Simulation summary

With r2SCAN shifted to the HSE06 gap, we obtain for YbMg₂RuH₈ (P-3m1, #164) a long-wavelength refractive index of 2.25, an optical dielectric constant of 5.08, a real refractive index (589 nm) of 2.66, a static electronic birefringence of 0.032, a birefringence at a wavelength of 589 nm of 0.051 and a direct absorption onset at α = 1 μm⁻¹ of 2.19 eV.

With r2SCAN shifted to the HSE06 gap, we obtain for Pb₂GeF₈ (C2/m, #12) a long-wavelength refractive index of 1.64, an optical dielectric constant of 2.69, a real refractive index (589 nm) of 1.66, a static electronic birefringence of 0.024, a birefringence at a wavelength of 589 nm of 0.026 and an Abbe no. of 44.

Calculations on Ba2Cd2O2TeSe (P3m1) with r2SCAN shifted to the HSE06 gap+SOC yield a long-wavelength refractive index of 2.28, an optical dielectric constant of 5.22, a real refractive index (589 nm) of 2.44, a static electronic birefringence of 0.152, a birefringence at a wavelength of 589 nm of 0.210 and a direct absorption onset at α = 1 μm⁻¹ of 2.65 eV.

With r2SCAN+rVV10 shifted to the HSE06 gap, we obtain for NpCl₃ (P6₃/m, #176) a long-wavelength refractive index of 1.92, an optical dielectric constant of 3.69, a real refractive index (589 nm) of 1.96, a static electronic birefringence of 0.045, a birefringence at a wavelength of 589 nm of 0.049 and an Abbe no. of 36.

With r2SCAN+rVV10 shifted to the HSE06 gap, we obtain for Cs₄TiS₄ (P4₂/nmc, #137) a long-wavelength refractive index of 1.96, an optical dielectric constant of 3.83, a real refractive index (589 nm) of 2.05, a static electronic birefringence of 0.012, a birefringence at a wavelength of 589 nm of 0.014 and an Abbe no. of 14.

Calculations on Na₂Be₂F₇ (C2/m, #12) with r2SCAN shifted to the HSE06 gap yield a long-wavelength refractive index of 1.39, an optical dielectric constant of 1.92, a real refractive index (589 nm) of 1.43, a static electronic birefringence of 0.250, a birefringence at a wavelength of 589 nm of 0.323 and an Abbe no. of 10.

With r2SCAN shifted to the HSE06 gap, we obtain for BiGaGeO₅ (C2/c, #15) a long-wavelength refractive index of 2.10, an optical dielectric constant of 4.41, a real refractive index (589 nm) of 2.16, a static electronic birefringence of 0.053, a birefringence at a wavelength of 589 nm of 0.053 and an Abbe no. of 26.

Calculations on C₃H₃F₃N₄ (P2₁/c, #14) with r2SCAN+rVV10 shifted to the HSE06 gap yield a long-wavelength refractive index of 1.60, an optical dielectric constant of 2.56, a real refractive index (589 nm) of 1.62, a static electronic birefringence of 0.239, a birefringence at a wavelength of 589 nm of 0.256 and an Abbe no. of 43.

Calculations on Ta₂MoO₆ (P-31m, #162) with r2SCAN+U shifted to the HSE06 gap yield a long-wavelength refractive index of 2.62, an optical dielectric constant of 6.87, a real refractive index (589 nm) of 2.46, a static electronic birefringence of 0.469, a birefringence at a wavelength of 589 nm of 0.602 and a direct absorption onset at α = 1 μm⁻¹ of 1.26 eV.

With r2SCAN+rVV10 shifted to the HSE06 gap, we obtain for C₂H₅O₆P (P2₁/c, #14) a long-wavelength refractive index of 1.54, an optical dielectric constant of 2.37, a real refractive index (589 nm) of 1.55, a static electronic birefringence of 0.046, a birefringence at a wavelength of 589 nm of 0.047 and an Abbe no. of 78.

With r2SCAN shifted to the HSE06 gap, we obtain for PbTiSiO5 (C2/c) a long-wavelength refractive index of 2.18, an optical dielectric constant of 4.75, a real refractive index (589 nm) of 2.27, a static electronic birefringence of 0.134, a birefringence at a wavelength of 589 nm of 0.161 and an Abbe no. of 17.

Calculations on SrAg₂O₄ (I4₁/a, #88) with r2SCAN shifted to the HSE06 gap yield a long-wavelength refractive index of 2.50, an optical dielectric constant of 6.27, a real refractive index (589 nm) of 2.75, a static electronic birefringence of 0.382, a birefringence at a wavelength of 589 nm of 0.481 and a direct absorption onset at α = 1 μm⁻¹ of 2.67 eV.